Calculated properties

Formula, Space group, Case, experiment, Theory, Remark, Result
GaSi3Y4, #8, -, -, PBEsol, doubtful: it relaxed to a cell whose proportions differ from the given one's by over 8%, formation energy from the elements -0.89 eV per atom
hexagonal BiPO4, P3121, -, -, r2SCAN, -, bismuth 6s occupation number per atom 1.9; barycentre of the filled part of the Bi 6s band referenced to the valence band edge E_v -7.59 eV; bismuth 6p occupation number per atom 1.2; barycentre of the filled part of the Bi 6p band referenced to the valence band edge E_v -4.16 eV; phosphorus 3p occupation number per atom 1.0; barycentre of the filled part of the P 3p band referenced to the valence band edge E_v -4.84 eV
Ni5Zn, #59, -, -, r2SCAN, -, maximum ρλ over the transport axes 10.9 ×10⁻¹⁶ Ω m²; current spin polarization 59 %
"cubic TiNiSn (110)/cubic NaBr (110) stack, coincidence cell 2", -, -, -, r2SCAN+rVV10 with HSE06 band edges, -, valence-band edge of TiNiSn above that of NaBr 3.95 eV; conduction-band edge of TiNiSn above that of NaBr -0.795 eV
As4Ga2SiZn, #121, "Cr dopant on a Zn site (CrZn), in the growth that favours it most", -, r2SCAN with HSE06 band edges, -, "formation energy (charge +2, Fermi level at VBM) 1.14 eV; formation energy (charge +1, Fermi level at VBM) 0.70 eV; formation energy (charge 0, Fermi level at VBM) 1.05 eV; formation energy (charge -1, Fermi level at VBM) 2.13 eV; formation energy (charge -2, Fermi level at VBM) 4.75 eV"
GaInLaY, #99, -, -, r2SCAN, -, lanthanum 5d occupation number per atom 2.2; centroid of the occupied La 5d PDOS (E_F = 0) -1.85 eV; lanthanum 4f occupation number per atom 0.2; centroid of the occupied La 4f PDOS (E_F = 0) -1.02 eV; yttrium 4d occupation number per atom 2.0; centroid of the occupied Y 4d PDOS (E_F = 0) -2.12 eV
BrNiO3Sr2, #129, -, -, r2SCAN, -, formation energy from the elements -2.27 eV per atom
Hf5S3Se5Te2, P3m1, +1.5% biaxial strain in the (0001) plane, -, SCAN, -, average DOS within approximately ±0.4 eV of the Fermi level 0.199 states/eV per atom
IrSiV, #187, -, -, r2SCAN, -, interband contribution to ε_2 at 0.5 eV 23; interband contribution to ε_2 at 0.75 eV 28; interband contribution to ε_2 at 1 eV 35; interband contribution to ε_2 at 1.25 eV 20; interband contribution to ε_2 at 1.5 eV 26; interband contribution to ε_2 at 2 eV 21
Hg3Se2Te, #9, -, -, r2SCAN+SOC, "The undoped crystal's own electrons and holes change the coefficient by 10 μV/K or more up to 10¹⁹ per cm³ at 300 K, up to 10²⁰ at 600 K and up to 10²⁰ at 900 K, and the second set's often at heavier doping and lower temperature too. Those values, of which some even have their sign reversed, hang on the gap, and on giving electrons and holes the same relaxation time. r2SCAN can close a real gap. HSE06 gives these bands a gap of 0.01 eV", largest principal value of the undoped σ/τ tensor at 300 K 0.86 ×10¹⁸ per Ω m s; largest principal value of the undoped σ/τ tensor at 600 K 2.2 ×10¹⁸ per Ω m s; largest principal value of the undoped σ/τ tensor at 900 K 3.9 ×10¹⁸ per Ω m s; undoped electrical conductivity over relaxation time along the second principal axis at 300 K 0.78 ×10¹⁸ per Ω m s; undoped electrical conductivity over relaxation time along the second principal axis at 600 K 2.1 ×10¹⁸ per Ω m s; undoped electrical conductivity over relaxation time along the second principal axis at 900 K 3.8 ×10¹⁸ per Ω m s
O12Tl6W, #148, -, -, PET-OMAD-S (machine-learned potential), -, frequency of the lowest Γ-point optical mode (negative values denote imaginary frequencies) -36.81 cm^-1
CrP2RbSSe6, #5, -, -, r2SCAN+rVV10 shifted to the HSE06 gap, -, refractive index n (λ → ∞) 2.50; optical dielectric constant 6.24; index of refraction at 589 nm 2.76; birefringence Δn at long wavelengths 0.175; optical anisotropy Δn (589 nm) 0.281; photon energy at which the direct absorption coefficient reaches 1 μm⁻¹ 2.50 eV
MgZr(PO4)2·4H2O, P-1, -, -, r2SCAN, -, elastic stiffness constant C45 -1.1 GPa; elastic stiffness constant C46 5.4 GPa; elastic stiffness constant C56 4.7 GPa
Al4O8Sn, #12, -, -, r2SCAN, -, magnetization M 0.00 Bohr magnetons per atom
Ir2NiAu2, R-3m, -, -, PET-OMat-S (machine-learned potential), -, frequency of the lowest Γ-point optical mode (negative values denote imaginary frequencies) 45.14 cm^-1
Pt8Y3Zn, #160, -, -, r2SCAN, -, unscreened intraband plasma energy 3.43 eV; minimum unscreened plasma energy over polarizations 3.33 eV; absorptance averaged over the solar spectrum in the opaque limit 42 %; daylight transmittance of a 10 nm film 15 %; hyperbolic bandwidth 0.00 eV; average interband ε₂ between 800 and 2500 nm 35
I4Tl2Zn, #4, -, -, r2SCAN and r2SCAN+rVV10, signs depend on the cell's orientation, ionic contribution to the clamped EO tensor element r22 6.54 pm/V; ionic contribution to the clamped EO tensor element r32 -6.44 pm/V; ionic contribution to the clamped EO tensor element r43 -3.24 pm/V; ionic contribution to the clamped EO tensor element r12 -3.25 pm/V; ionic contribution to the clamped EO tensor element r61 -2.20 pm/V; ionic contribution to the clamped EO tensor element r52 0.71 pm/V
FeLi4O6Ru, #5, -, -, r2SCAN+U, -, average electron effective mass 3.20 m_e
LiSe2Y, #166, holes, -, r2SCAN+SOC, -, "Seebeck coefficient (1e+18 cm⁻³ doping, 600 K) 616 μV/K; Seebeck coefficient (1e+19 cm⁻³ doping, 600 K) 418 μV/K; Seebeck coefficient (1e+20 cm⁻³ doping, 600 K) 229 μV/K; Seebeck coefficient (1e+21 cm⁻³ doping, 600 K) 83 μV/K"
Ba2CaS3, #164, conduction electrons, -, HSE06+SOC, -, "Seebeck coefficient (1e+18 cm⁻³ doping, 900 K) -642 μV/K; Seebeck coefficient (1e+19 cm⁻³ doping, 900 K) -444 μV/K; Seebeck coefficient (1e+20 cm⁻³ doping, 900 K) -250 μV/K; Seebeck coefficient (1e+21 cm⁻³ doping, 900 K) -86 μV/K"
O12V5, #1, -, -, r2SCAN+U shifted to the HSE06 gap, -, calculated onset energy in excess of the band gap E_g 0.14 eV; photon energy at which the direct absorption coefficient reaches 10 μm⁻¹ 2.64 eV; α_direct at λ = 589 nm 0.00 per μm; maximum theoretical PV efficiency for a 0.5-micrometer-thick absorber (direct absorption only) 14.8 %
Cu2Se3Ti, #11, -, -, r2SCAN+rVV10, -, elastic stiffness constant C46 13.9 GPa
calcium aluminum pentahydride, #14, conduction electrons, -, r2SCAN+SOC, -, "Seebeck coefficient (1e+18 cm⁻³ doping, 900 K) -602 μV/K; Seebeck coefficient (1e+19 cm⁻³ doping, 900 K) -405 μV/K; Seebeck coefficient (1e+20 cm⁻³ doping, 900 K) -213 μV/K"
4H-silver, #194, "(10-11) facet, outermost layer Ag, subsurface Ag and Ag", Ag (Fm-3m): work function 4.74 eV, r2SCAN, -, work function Φ 4.29 eV
melt-quenched amorphous ZnInSnOx (Zn:In:Sn = 45:34:21), -, -, -, r2SCAN+rVV10, a learned potential made the glass, harmonic lattice specific heat C_V at 500 K 0.468 kJ/(kg K); harmonic lattice specific heat C_V at 600 K 0.481 kJ/(kg K)
SrNi2V2O8·2H2O, #12, -, -, r2SCAN+U, -, electron effective mass along [010] 13 m_e; electron effective mass along a direction 19° from the reciprocal axis c* 16 m_e; effective mass m_n* for electrons 19° away from the a axis 21 m_e
Ca2CuF8, #12, -, -, r2SCAN, -, elastic stiffness constant C46 9.2 GPa
Al4NbRu5, #123, at 3 GPa, -, LDA, -, average DOS within approximately ±0.2 eV of the Fermi level 0.620 states/eV per atom
Cl6Fr2GaTl, #225, -, -, r2SCAN+SOC, -, hole conductivity effective mass (directional harmonic mean) 0.759 m_e
Ni2O4Zn, #88, temperature: 300, -, Boltzmann equation in r2SCAN+U, -, average frequency-normalised phonon broadening at 300 K at the r2SCAN+U level 1.0 %; off-diagonal share of the phonon thermal conductivity at 300 K (Hubbard-corrected r2SCAN) 2 %
Cd2Mg2SSe2Te, #38, -, -, vdW-DF-C09, -, V/N 28.2 Å³ per atom
ZnScGaO4, R3m, electrons, -, HSE06+SOC, -, highest power factor normalised by the relaxation time at 300 K 2.5 ×10¹⁰ W/(m K² s); highest power factor normalised by the relaxation time at 600 K 6.8 ×10¹⁰ W/(m K² s); highest power factor normalised by the relaxation time at 900 K 12 ×10¹⁰ W/(m K² s)